## orthorhombic Sr2AgCoN2 in No. 47
DFT (r2SCAN) results
remark: without scattering by spins
lattice thermal conductivity along the a axis at room temperature from the Boltzmann transport equation with r2SCAN: 20.17 W/(m·K)
component of the lattice thermal conductivity tensor along b at room temperature (DFT-r2SCAN, BTE): 7.89 W/(m·K)
lattice thermal conductivity along the c axis at room temperature (BTE, r2SCAN): 2.97 W/(m·K)
κ_L (avg., isotopically pure, 300 K, r2SCAN-BTE): 10.38 W/(m·K)
lattice thermal conductivity along the most conductive direction at room temperature (BTE, r2SCAN): 20.17 W/(m·K)

## Rb3K3OSe2 in Fmm2
SevenNet-0 (machine-learned potential) results
lowest ω_opt(Γ) (< 0 if imaginary): -36.82 1/cm

## Cs2CaZn2S4 in C2/m
r2SCAN+rVV10 results
electron density-of-states effective mass: 0.60 m₀
conduction band effective density of states N_c at room temperature: 1.2e+19 cm⁻³
spacing of the two lowest CBs: 0.19 eV
effective mass (holes): 1.2 m₀
hole density-of-states effective mass: 2.9 m₀
effective density of states in the valence band at room temperature: 1.3e+20 cm⁻³

## PbMgCoF6 in P-31c
r2SCAN+U results
electron density-of-states effective mass: 26 m₀
conduction band effective density of states N_c at room temperature: 3.3e+21 cm⁻³
energy separation to the next conduction band of the same spin: 0.00 eV
energy offset to the CBM of the other spin channel: 0.57 eV
effective mass (holes): 4.6 m₀
hole density-of-states effective mass: 3.9 m₀

## cubic ordered Cd0.125Zn0.875Se in No. 216, Li-on-Cd substitution
hybrid DFT (HSE06) results
trap level E_t − E_v (-1/0): 0.12 eV
trap depth E_c − E_t (-1/0): 2.09 eV

## Ca2CuZn2P3 in P63/mmc
DFT (r2SCAN) results
second-order elastic constant C11: 176 GPa
second-order elastic constant C12: 43.7 GPa
second-order elastic constant C13: 35.2 GPa
second-order elastic constant C33: 124 GPa
second-order elastic constant C44: 42.0 GPa

## ScRuGa in Cmcm
MACE-MPA-0 (machine-learned potential) results
mean atomic volume: 17.2 A^3/atom

## rhombohedral AgSnP in No. 160
SOGGA results
lowest ω_opt(Γ) (< 0 if imaginary): 51.62 1/cm

## tetragonal CdSc2O4 in No. 111
DFT-LDA results
lowest ω_opt(Γ) (< 0 if imaginary): 102.9 1/cm

## tetragonal MgTiNi in No. 129
DFT (r2SCAN) results
mean atomic volume: 15.7 A^3/atom

## tetragonal GdPoCl in No. 129
r2SCAN+rVV10 results
VB1–VB2 splitting in the spin channel of the VBM: 0.00 eV

## Tl5Te2I in I4/mcm
r2SCAN+rVV10 results
E_f: -0.46 eV atom⁻¹
lab value: formation enthalpy = -301.1 kJ/mol, or -0.3901 eV/atom (298 K, EMF)